First-principles data

When Pn-3m SiC2N4(100) on I4/mmm Cs2HgO2(001) is calculated with r²SCAN+rVV10, the shortest distance across the interface is 3.08 Å.
We ran PBEsol on Rb4Au4Se2TeS (Imm2) and found that its average high-frequency dielectric constant is 4.959 and its directionally averaged long-wavelength refractive index is 2.227.
When a (11-20) slab of hexagonal ScAgGa (No. 194) (film 8.9 angstroms in thickness) is calculated with HSE06 (remark: doubtful: it includes the strain energy of another functional's geometry), the surface formation energy is 1.4 J/m².
When hexagonal MgZnSe2 (No. 187) is calculated with PBEsol, the elastic stiffness coefficient c44 is 24.08 GPa, the ν (Hill average) is 0.359, the aggregate compressional wave velocity VP is 4.252 km/s, the polycrystalline transverse sound velocity is 1.992 km/s and the θD^el is 234.1 K.
When tetragonal Sr2Ni4Sb3As (No. 115) is calculated with r²SCAN, the colour parameter L* is 69, the CIELAB a* (+ red, − green) is 8, the CIE 1976 b* coordinate is 11 and the CIELAB chroma C* is 14.
When LaSc2Au3 (P4/mmm) is calculated with r²SCAN, the electron occupation of the 5d subshell per lanthanum atom is 2.4, the occupied La 5d band center relative to the Fermi level is -2.08 eV, the electron occupation of the 4f subshell per lanthanum atom is 0.2, the occupied La 4f band center relative to the Fermi level is -1.83 eV, the electron occupation of the 3d subshell per scandium atom is 1.8 and the occupied Sc 3d band center relative to the Fermi level is -2.51 eV.
We ran r²SCAN+rVV10 on orthorhombic HfTe5 (No. 63) and found that its ΔEf is -0.5 eV atom⁻¹.
We ran r²SCAN on monoclinic Y2PdSn2 (No. 12) and found that its ⟨q_Bader⟩(Y) is 1.61 e, its ⟨q_Bader⟩(Pd) is -1.23 e and its ⟨q_Bader⟩(Sn) is -1.00 e.
We ran r²SCAN on tetragonal Sr5AgAu2 (No. 140) and found that its plasma energy ħω_p is 2.32 eV, its r.m.s. Fermi speed is 3.40 ×10⁵ m/s, its ρλ is 33.8 ×10⁻¹⁶ Ω m², its minimum plasma energy ħω_p is 2.06 eV, its Drude plasma energy (maximum over directions) is 2.43 eV and its ρ × λ (best axis) is 31.1 ×10⁻¹⁶ Ω m².
We ran r²SCAN+D4 on tetragonal Rb4OSe (No. 123) (remark: without LO-TO splitting) and found that its top zone-centre optical mode is 200 cm^-1.
We ran PET-OMat-S (machine-learned potential) on tetragonal Hf2TiNbGe2 (No. 115) and found that its lowest optical-branch frequency at the BZ center (negative for an imaginary mode) is 89.93 cm^-1.
We ran DD-RSH-CAM on a native titanium interstitial in monoclinic La2Ti2O7 and found that its E(3+/4+) - E_VBM is 3.92 eV, its E_CBM - E(3+/4+) is 1.82 eV, its E(2+/3+) - E_VBM is 5.16 eV and its E_CBM - E(2+/3+) is 0.57 eV.
When cubic Zn4Se3S (No. 215) is calculated with the Wannier-Mott model (on r²SCAN's masses and permittivity) (remark: by the Wannier-Mott model), the calculated exciton binding energy included in the optical gap is 0.03 eV.
When rhombohedral MgHg3Te4 (No. 160) is calculated with r²SCAN+D4, the volume per atom is 35 A^3/atom.
We ran N12 on Y3GeN (Pm-3m) and found that its volume per atom is 20 A^3/atom.
We ran r²SCAN+rVV10 with HSE06 band edges on aluminum on the tin site in berndtite (SnS2) (No. 164) (optimal growth conditions for forming the defect) and found that its defect formation energy at the valence band maximum (q = +1) is 0.79 eV, its defect formation energy at the valence band maximum (q = 0) is 1.23 eV and its defect formation energy at the valence band maximum (q = -1) is 1.93 eV.
When monoclinic NaNb13O33 (No. 12) is calculated with r²SCAN, the energy above the ground-state hull is 8 meV atom⁻¹, the E_coh is 6.67 eV atom⁻¹ and the crystallographic density Dx is 4.40 g/cm^3.
When cubic Cs2KFeF6 (No. 225) is calculated with r²SCAN+U, the θCW is -0.95 K.
When tetragonal MgZrZn (No. 99) is calculated with r²SCAN, the calculated band-gap energy is 0.0 eV.
We ran r²SCAN on Ca3Zn2Ga9 (Immm) and found that its ΔEf is -0.4 eV atom⁻¹.
We ran r²SCAN + SOC on hexagonal W3MoTe2Se6 (No. 187) (remark: The undoped crystal's own electrons and holes change the coefficient by 10 μV/K or more up to 10¹⁸ per cm³ at 600 K and up to 10¹⁹ at 900 K, and the second set's often at heavier doping and lower temperature too. Those values, of which some even have their sign reversed, hang on the gap, and on giving electrons and holes the same relaxation time. r2SCAN usually makes a gap too narrow. HSE06 gives these bands a gap of 1.08 eV) and found that its a-axis electrical conductivity per relaxation time σ/τ of the undoped material at 600 K is 0.0088 ×10¹⁸ per Ω m s and its a-axis electrical conductivity per relaxation time σ/τ of the undoped material at 900 K is 0.20 ×10¹⁸ per Ω m s.
When CrSi35C36 (P3m1) is calculated with r²SCAN (remark: the magnetic order is undecided), the maximum magnetic moment on an individual atom is 1.72 μB, the saturation magnetization is 0.03 T and the E(lowest non-FM order) − E(FM) is -1 meV per magnetic atom.
We ran r²SCAN+rVV10 on monoclinic CsSmTiS4 (No. 11) and found that its electron occupation of the 5p subshell per cesium atom is 6.0, its normalized first moment of the occupied Cs 5p projected density of states about the VBM is -7.29 eV, its electron occupation of the 5d subshell per samarium atom is 1.8, its electron occupation of the 3d subshell per titanium atom is 2.7, its electron occupation of the 3p subshell per sulfur atom is 4.7 and its normalized first moment of the occupied S 3p projected density of states about the VBM is -1.64 eV.
We ran r²SCAN+rVV10 on monoclinic P8Se3S (No. 8) and found that its ΔEf is 0.0 eV atom⁻¹.